La3 Sn1 Zn2 (P-3m1)
functional: r2SCAN
colour parameter L*: 80
a* (CIELAB colour): -1
CIELAB b*: 1
chroma (C*_ab): 2

Fe1 Lu6 Sb2 (P-62m)
functional: r2SCAN
colour parameter L*: 71
a* (CIELAB colour): 2
CIELAB b*: 1
chroma (C*_ab): 2

Se4 Zr3 (Cmmm)
functional: r2SCAN
colour parameter L*: 66
a* (CIELAB colour): 18
CIELAB b*: 21
chroma (C*_ab): 28

Ac1 Ca1 Zn2 (Fm-3m)
functional: r2SCAN
colour parameter L*: 83
a* (CIELAB colour): 0.00
CIELAB b*: -8
chroma (C*_ab): 8

Cu1 Ga1 Mn1 Pt1 (F-43m)
functional: r2SCAN
colour parameter L*: 74
a* (CIELAB colour): -1
CIELAB b*: 11
chroma (C*_ab): 11

Mn5 Nb1 Ti4 (P4/mmm)
functional: r2SCAN
colour parameter L*: 77
a* (CIELAB colour): 0.00
CIELAB b*: -3
chroma (C*_ab): 3

La1 Sb2 Y1 (R-3m)
functional: r2SCAN+rVV10
colour parameter L*: 68
a* (CIELAB colour): 0.00
CIELAB b*: 0.00
chroma (C*_ab): 0.00

Ru2NbSi (P4/mmm)
functional: r2SCAN
colour parameter L*: 77
a* (CIELAB colour): 1
CIELAB b*: 2
chroma (C*_ab): 2

H2 O7 P2 Yb1 (C2/c)
functional: r2SCAN
colour parameter L*: 37
a* (CIELAB colour): -5
CIELAB b*: 5
chroma (C*_ab): 7

Al3 Cu1 Sc2 (Pmm2)
functional: r2SCAN
colour parameter L*: 75
a* (CIELAB colour): 4
CIELAB b*: 6
chroma (C*_ab): 7

C3 Cr2 Sc2 (C2/m)
functional: r2SCAN
colour parameter L*: 76
a* (CIELAB colour): -3
CIELAB b*: 6
chroma (C*_ab): 7

Al1 Ti9 Zn2 (P4/mmm)
functional: r2SCAN
colour parameter L*: 79
a* (CIELAB colour): 2
CIELAB b*: 3
chroma (C*_ab): 3

Al8 La1 Ni4 (I4/mmm)
functional: r2SCAN
colour parameter L*: 77
a* (CIELAB colour): -2
CIELAB b*: -1
chroma (C*_ab): 2

Ba2 Mg9 Sr1 (R-3m)
functional: r2SCAN
colour parameter L*: 84
a* (CIELAB colour): 2
CIELAB b*: -1
chroma (C*_ab): 2

Ir1 Rh2 V1 (Amm2)
functional: r2SCAN
colour parameter L*: 88
a* (CIELAB colour): -1
CIELAB b*: -1
chroma (C*_ab): 2

Ca3 Ni4 Zn2 (C2/m)
functional: r2SCAN
colour parameter L*: 79
a* (CIELAB colour): 0.00
CIELAB b*: 1
chroma (C*_ab): 2

Ag5 O6 Te1 (C2/m)
functional: r2SCAN
colour parameter L*: 48
a* (CIELAB colour): -2
CIELAB b*: 0.00
chroma (C*_ab): 2

Sr2Pt4Zn3Sn (P-4m2)
functional: r2SCAN
colour parameter L*: 83
a* (CIELAB colour): -2
CIELAB b*: 7
chroma (C*_ab): 8

Al1 B4 Mg1 (Immm)
functional: r2SCAN
colour parameter L*: 75
a* (CIELAB colour): -8
CIELAB b*: 21
chroma (C*_ab): 22

As4 Pd3 Sr2 Zr1 (P-4m2)
functional: r2SCAN
colour parameter L*: 69
a* (CIELAB colour): -3
CIELAB b*: 4
chroma (C*_ab): 5

Fe3 Ti2 Zr1 (P4/mmm)
functional: r2SCAN
colour parameter L*: 76
a* (CIELAB colour): 1
CIELAB b*: 1
chroma (C*_ab): 2

Ga1 Ru1 Ta1 (P-62m)
functional: r2SCAN
colour parameter L*: 81
a* (CIELAB colour): -3
CIELAB b*: 3
chroma (C*_ab): 4

Rh1 Ru1 Ta2 (I4/mmm)
functional: r2SCAN
colour parameter L*: 79
a* (CIELAB colour): 0.00
CIELAB b*: -4
chroma (C*_ab): 4

Bi1 La12 Ru6 (Im-3)
functional: r2SCAN
colour parameter L*: 79
a* (CIELAB colour): 1
CIELAB b*: 0.00
chroma (C*_ab): 1